[r2SCAN] Sc2ReIn (space group P4/mmm): unit cell volume (Z = 1) = 78.64 Å³
[PBEsol] RhHgPb₄ (space group I422): unit cell volume = 294.2 Å³, number of atoms in the cell = 12
[r2SCAN] alpha-Ta₃Ge: unit cell volume = 552.9 Å³, number of formula units Z = 8, volume per atom = 17.28 Å³
[PET-MAD-S 1.6 (machine-learned potential)] ZrTiPt₂Si₄ (space group Pm): unit cell volume = 120.9 Å³, number of formula units Z = 1
[PBEsol] Ti₆PdSb (space group Pm3̄): unit cell volume = 130.4 Å³, number of formula units Z = 1
[r2SCAN] TiTcPtGa (space group F-43m): unit cell volume (16 atoms) = 231.7 Å³, volume per atom = 14.48 Å³
[PBE] Cs₂Au₂I₅Br (space group Fmm2): unit cell volume = 1748 Å³, number of formula units Z = 4
[r²SCAN+rVV10] Cs4KPu3Cl12 (space group Im-3m): unit cell volume (40 atoms) = 1404 Å³, volume per atom = 35.09 Å³
[r2SCAN] Ta3GaC (space group Cmcm): unit cell volume (20 atoms) = 291.6 Å³, volume per atom = 14.58 Å³
[r2SCAN] LuScNiSi2 (space group C2/m): unit cell volume (20 atoms) = 335.8 Å³
[HSEsol] Ag₈Cd₁₆Al₇SbS₃₂ (space group I4̄2m): unit cell volume (Z = 2) = 2941 Å³
[PBEsol] HgMn₃S₂Te₂ (space group P3m1): unit cell volume = 208.7 Å³, number of formula units Z = 1